First-principles data

| Formula | Space group | Theory | Result |
|---|---|---|---|
| IO$_{2}$F | P2$_{1}$2$_{1}$2$_{1}$ | r2SCAN+rVV10 | unit cell volume (16 atoms) 227.0 Å³ |
| In2O3 | Pbcn | SevenNet-0 (machine-learned potential) | unit cell volume 257.2 Å³; number of formula units Z 4; volume per atom 12.86 Å³ |